In the lab, WSb2O6 (tungstibite, P21212) shows a density of 6.9 g/cm³ (single crystal). Calculations on WSb2O6 (#4) with r²SCAN yield a modulus of rigidity (G) of 36.2 GPa, an E of 89.0 GPa, a Poisson ratio of 0.23, a ρ_calc of 6.77 g/cc, a bulk modulus of 53.9 GPa and a universal anisotropic index of 0.51.